Computed values

r2SCAN run on Y4MnZn intermetallic (space group P-1, #2) finished: maximum sphere-projected spin moment = 3.78 μ_B
HSE06 run on V2WSe3S3 (space group P63cm) finished: calculated direct band gap = 1.05 eV
r2SCAN+rVV10 run on C14H9Cl3N2OS (space group P-1, #2) finished: convex hull distance ΔE_hull = 292 meV atom⁻¹, cohesive energy per atom = 5.05 eV atom⁻¹, density = 1.64 g cm⁻³
SevenNet-l3i5+D3(BJ) (machine-learned potential) run on Cu2N2C2SO (space group Pm) (remark: doubtful: it relaxed to a cell whose proportions differ from the given one's by over 8%) finished: compression modulus = 17 GPa
r2SCAN run on Ca8AsP5 (space group I-4, #82) finished: elastic tensor component C16 = -3.3 GPa
r2SCAN with HSE06 band edges run on Mg2Ge3O8 (space group C2/m, #12), substitutional antimony impurity at the germanium site (SbGe), site 4h at 0 0.26 0.5, in the growth that favours it most finished: formation energy in the +1 charge state with the Fermi level at the valence band maximum = -2.42 eV, formation energy in the -1 charge state with the Fermi level at the valence band maximum = 6.78 eV
r2SCAN run on silver palladium oxide AgPd3O6 (space group Cmmm, #65) finished: Js = 0.083 T, spin polarization at EF = -18 %
r2SCAN+rVV10 run on rubidium manganese selenide Rb2Mn3Se4 (space group Ibam, #72) finished: average on-site force constant of Rb = 26 N/m, average on-site force constant of Mn = 110 N/m, average on-site force constant of Se = 100 N/m
r2SCAN with spin–orbit coupling run on lead monosulfide (space group Pm-3m, #221) (remark: The undoped crystal's own electrons and holes change the coefficient by 10 μV/K or more up to 10²¹ per cm³ at 300 K, up to 10²¹ at 600 K and up to 10²¹ at 900 K, and the second set's often at heavier doping and lower temperature too. Those values hang on the overlap, and on giving electrons and holes the same relaxation time. r2SCAN can close a real gap. HSE06 gives these bands no gap) finished: relaxation-time-normalized electrical conductivity of the undoped crystal at 300 K = 130 ×10¹⁸ per Ω m s, relaxation-time-normalized electrical conductivity of the undoped crystal at 600 K = 140 ×10¹⁸ per Ω m s, relaxation-time-normalized electrical conductivity of the undoped crystal at 900 K = 140 ×10¹⁸ per Ω m s
PET-OMat-S (machine-learned potential) run on TaZrCrMo3 (space group R3m) finished: lowest q = 0 optical phonon frequency ν_opt (minus sign if imaginary) = 122.0 1/cm
r2SCAN run on lithium scandium oxide (space group I41/amd, #141) finished: band gap pressure coefficient = -8.4 meV/GPa, calculated dE_g/d ln V = 0.96 eV, calculated rate of change of the minimum vertical gap with the natural logarithm of volume = 1.33 eV, B = 114 GPa
r2SCAN run on CeCu6O8Br (space group Fm-3m, #225) finished: fraction of incident sunlight absorbed by an opaque specimen = 74 %, visible transmittance T_vis at a film thickness of 10 nm = 57 %, interband ε2 averaged over 800–2500 nm = 4.4
r2SCAN+rVV10 run on rubidium neptunium sulfide RbNpS3 (space group Pm-3m, #221) finished: calculated energy gap = 0.00 eV
r2SCAN run on CaAg4Au8 intermetallic (space group I4/mmm, #139) finished: volume = 19.0 Å3/atom
r2SCAN run on ScNiZn5 intermetallic (space group P4/mmm, #123) finished: width of the hyperbolic region = 0.00 eV, interband ε2 averaged over 800–2500 nm = 40
OFR2 run on In4PSb3 (space group R3m, #160), -4.5% biaxial strain in the (0001) plane, other dimensions held finished: N(E) within ~0.2 eV of EF = 0.036 states/eV per atom